DFT results

r2SCAN+rVV10 gives I1 Mg1 Sb1 Se2 (C2/m) a magnetic moment of 0.00 μB/formula unit.
r2SCAN gives Ge3 In1 N3 (P6<sub>3</sub>mc) a net moment per formula unit of 0.00 μB.
BLYP gives MnPd2Au3Ni6 (Pmm2) (remark: another spin order may be lower) a net moment of 7.03 μB per formula unit.
r2SCANh predicts that In5 Lu6 O18 Sc1 (Cm) has a total magnetic moment per formula unit of 0.00 μB.
r2SCAN+rVV10 gives Pd1 Te6 V2 (C2/m) (remark: other calculations of this phase find no net moment) a magnetic moment per formula unit of 3.33 μB.
r2SCANh gives NaBeN (Cmce) a net moment of 0.00 μB per formula unit.
r2SCAN predicts that Mn1 Si1 Y1 (P4/nmm) (remark: other calculations of this phase find no net moment) has a total magnetic moment of 1.96 μB per formula unit.
r2SCAN predicts that Fe1 Ge1 O1 Se1 (P2<sub>1</sub>2<sub>1</sub>2<sub>1</sub>) has a net magnetic moment of 0.00 μB per formula unit.